Computed values

| formula | symmetry | functional | result |
|---|---|---|---|
| GdYbAgS3 | C2/m, monoclinic | DFT (r2SCAN) | NN Ag–S separation 2.47 Å; NN Gd–S separation 2.76 Å; NN Yb–S separation 2.90 Å |
| Tl3UI2F6 | C2/m, monoclinic | r2SCAN+U | NN U–F separation 2.07 Å; NN Tl–F separation 2.87 Å; NN Tl–I separation 3.40 Å |
| C9H8N2S | P43, tetragonal | r2SCAN+rVV10 | NN H–N separation 1.01 Å; NN C–H separation 1.08 Å; NN C–N separation 1.31 Å; nearest-neighbour C–C distance 1.37 Å; NN C–S separation 1.72 Å |
| La3IrPd | C2/m, monoclinic | DFT (r2SCAN) | NN La–Ir separation 2.83 Å; NN La–Pd separation 2.97 Å |
| CsAcGeS4 | P21/m | r2SCAN+rVV10 | NN Ge–S separation 2.18 Å; NN Ac–S separation 3.00 Å; NN Cs–S separation 3.56 Å |
| In4GaS6 | Cc | r2SCAN+rVV10 | NN Ga–S separation 2.26 Å; NN In–S separation 2.43 Å |
| HfZr2Se4 | C2/m | DFT (r2SCAN) | NN Hf–Se separation 2.64 Å; NN Zr–Se separation 2.69 Å |
| Cu4Ag3 | I4/mmm, tetragonal | DFT (r2SCAN) | nearest-neighbour Cu–Cu distance 2.46 Å; NN Cu–Ag separation 2.69 Å; nearest-neighbour Ag–Ag distance 2.85 Å |
| Sr3In9Sn2 | Immm, orthorhombic | DFT (r2SCAN) | nearest-neighbour In–In distance 2.84 Å; NN In–Sn separation 3.01 Å; NN Sr–Sn separation 3.57 Å; NN Sr–In separation 3.59 Å |
| Ba2Ir4GaGe4 | Cmcm, orthorhombic | DFT (r2SCAN) | NN Ir–Ge separation 2.37 Å; NN Ir–Ga separation 2.64 Å; NN Ba–Ge separation 3.39 Å |
| C10H18CdN4O8 | C2/m | r2SCAN+rVV10 | NN N–Cd separation 2.31 Å |